Computed values

Crystal	Symmetry	Functional	Hull distance [meV per atom]	Atomisation energy per atom [eV per atom]	DOS at EF [per eV per atom]	Unrenormalised electronic heat capacity coefficient [mJ/(mol K²)]	Volumetric mass density [g/cc]
monoclinic GdYRu2Si4	Pm, No. 6	r2SCAN	0.0	5.81	0.38	7.20	6.56
orthorhombic La2Ru2Al	Immm, No. 71	r2SCAN	76	5.21	0.55	6.45	7.67